PbCa3Se4 (Pm-3m, #221)
functional: r²SCAN+rVV10
magnetization M: 0.00 Bohr magnetons per atom

CaZn4Se4S (Imm2)
functional: HSE06
magnetization M: 0.00 Bohr magnetons per atom

Os5NiNb2 (P4/mmm, #123)
functional: r2SCAN
magnetization M: 0.00 Bohr magnetons per atom

MgRh4Al3 (P4/mmm)
functional: r2SCAN
magnetization M: 0.00 Bohr magnetons per atom

K4SO4Te (P3m1, #156)
functional: r²SCAN+rVV10
magnetization M: 0.00 Bohr magnetons per atom

FeTeI7 (R3m)
functional: PBE
magnetization M: 0.00 Bohr magnetons per atom

CuZrLiP2 (P3m1, #156)
functional: PBE
magnetization M: 0.00 Bohr magnetons per atom

Na2CuFeO4 (P21/m)
functional: r2SCAN
magnetization M: 0.00 Bohr magnetons per atom

MnS (P63/mmc)
functional: HSE06
magnetization M: 0.00 Bohr magnetons per atom

Ag2FeGaS4 (I-4)
functional: r²SCAN+rVV10
magnetization M: 0.00 Bohr magnetons per atom

platinum(II) iodide (P-1, #2)
functional: r²SCAN+rVV10
magnetization M: 0.00 Bohr magnetons per atom

yttrium(III) selenide (Fddd, #70)
functional: r²SCAN+rVV10
magnetization M: 0.00 Bohr magnetons per atom

Lu2SrO2F4 (P-3m1, #164)
functional: HSE06
magnetization M: 0.00 Bohr magnetons per atom

zinc thioaluminate (I-4, #82)
functional: r2SCAN
magnetization M: 0.00 Bohr magnetons per atom

AgLi4B4 (P-3m1, #164)
functional: r2SCAN
magnetization M: 0.00 Bohr magnetons per atom

Li2MgHfO4 (Imm2)
functional: r2SCAN
magnetization M: 0.00 Bohr magnetons per atom